formula  space group  method  volume per atom [A^3/atom]
V₃F₈  C2/m, no. 12  r²SCAN+U  13